First-principles data

| formula | symmetry | method | percent a-axis strain at 1% volumetric strain | per cent change in b-axis length for a unit-cell volume change of 1 per cent | Δc/c (%) per 1% ΔV/V |
|---|---|---|---|---|---|
| MoO3-II | P21/m | r2SCAN+rVV10 | 0.12 | 0.00 | 0.85 |